When the complex formed by substitutional Ge on the Y site and substitutional N on the O site in C-type yttrium sesquioxide is calculated with r²SCAN (remark: some electrons of Ge_Y–N_O(-3) may be the host's own; some electrons of Ge_Y(-2) may be the host's own), the binding energy ((Ge_Y–N_O)′′′ formed from Ge_Y′′ + N_O′, positive means attraction) is 0.12 eV.
When Co₂Sn₁₃ [P1̄] is calculated with r²SCAN, the V/N is 25.9 Å³ per atom.
We ran r²SCAN on the complex formed by substitutional F on the O site and substitutional N on the O site in hafnium(IV) silicate (HfSiO₄) [I4₁/amd] (remark: the host may rearrange around F_O–N_O(-2)) and found that its metastable trap level Et − Ev (2−/−) is 4.33 eV.
We ran r²SCAN on Cs₂NaAuF₆ [I4/mmm] and found that its E_hull is 7 meV per atom, its crystal binding energy relative to isolated atoms is 3.45 eV atom⁻¹, its mass per unit volume is 5.45 g/cm³ and its energy of formation including the spin-orbit interaction is -2.346 eV atom⁻¹.